Calculated properties

band alignment in G0W0 (on r2SCAN's bands) gives the (01-12) surface of ScAlCO (R-3m) (remark: about 1.2 eV less on a face of like energy) a surface ionisation energy by G0W0 of 4.03 eV and a surface electron affinity by G0W0 at the most stable face of 2.50 eV.
band alignment in G0W0 (on r2SCAN's bands) predicts that the (110) surface of KNa2BiO4 (C2/m) has a surface ionisation energy by G0W0 of 5.71 eV, a surface electron affinity by G0W0 of 2.61 eV, a margin for making hydrogen at pH 7 by G0W0 of 1.41 eV, a margin for making oxygen at pH 7 by G0W0 of 0.46 eV and a limiting margin for splitting neutral water by G0W0 at the most stable face of 0.46 eV.
band alignment in G0W0 (on r2SCAN's bands) gives a (110)-oriented orthorhombic TlBiO₃ surface (Pna2₁) a surface ionisation energy by G0W0 of 6.29 eV and a surface electron affinity by G0W0 of 3.96 eV.